- Mn2 Se1 Te1 (space group No. 166): r²SCAN magnetic moment 0.00 μB per formula unit
- rubidium sodium calcium hydride (Rb2Na5CaH4) (space group No. 123): r²SCAN magnetic moment 0.00 μB per formula unit
- sodium manganese nickel hydride (Na2MnNiH6) (space group No. 127): r²SCAN magnetic moment 0.00 μB per formula unit
- Ce2 O8 P1 Ta1 (space group No. 8): GGA-PBE (remark: another spin order may be lower) magnetic moment 2.00 μB per formula unit
- ZrPd2Co (space group P4/mmm): GGA-PBEsol magnetic moment 0.71 μB per formula unit
- Co3TaO6 (space group R3): r²SCAN+U magnetic moment 0.00 μB per formula unit
- lutetium silver zinc telluride (LuAgZnTe3) (space group No. 160): r²SCAN+rVV10 magnetic moment 0.00 μB per formula unit
- LaSBr (lanthanum sulfobromide) (space group No. 14): r²SCAN+D4 magnetic moment 0.00 μB per formula unit
- bismuth cobalt chromium oxide (Bi2CoCrO6) (space group No. 146): r²SCAN+U magnetic moment 3.0 μB per formula unit
- PuPO (space group Cmcm): r²SCAN magnetic moment 4.70 μB per formula unit
- sodium beryllium aluminum fluoride (NaBeAlF6) (space group No. 216): r²SCAN magnetic moment 0.00 μB per formula unit
- Mn-Co-Ga compound MnCo5Ga2 (space group No. 139): HISS magnetic moment 12.27 μB per formula unit
- barium niobium oxide (Ba2Nb5O9) (space group No. 123): r²SCAN magnetic moment 0.00 μB per formula unit
- V2S2SeTe (space group P3m1): PBE+D3(BJ) (remark: another spin order may be lower) magnetic moment 1.57 μB per formula unit
- Ca2PI (space group R-3m): GGA-PBE magnetic moment 0.00 μB per formula unit
- Mn-Pd-Pt-Zn compound MnPd2Pt2Zn3 (space group No. 47): r²SCAN+SOC (remark: another spin order may be lower) magnetic moment 4.66 μB per formula unit
- C22H24Cl4Cu2N6S2 (space group No. 2): r²SCAN+rVV10 magnetic moment 0.00 μB per formula unit
- Ni-Mn-In compound Ni2MnIn (space group No. 131): GGA-PBEsol (remark: another spin order may be lower) magnetic moment 4.40 μB per formula unit
- GdAlO3 (gadolinium orthoaluminate) (space group No. 156): LDA (remark: another spin order may be lower) magnetic moment 7.0 μB per formula unit
- barium strontium yttrium oxide (Ba2SrY4O9) (space group No. 161): r²SCAN magnetic moment 0.00 μB per formula unit
- Tl3Sc2US6 (space group C2/m): r²SCAN magnetic moment 0.00 μB per formula unit
- bismuth palladium telluride (BiPd2Te2) (space group No. 194): r²SCAN+rVV10 magnetic moment 0.00 μB per formula unit
- Co-Pt compound CoPt (space group No. 2): HISS (remark: another spin order may be lower) magnetic moment 2.52 μB per formula unit
- Lu2 Sb1 Te1 (space group No. 166): r²SCAN+rVV10 magnetic moment 0.00 μB per formula unit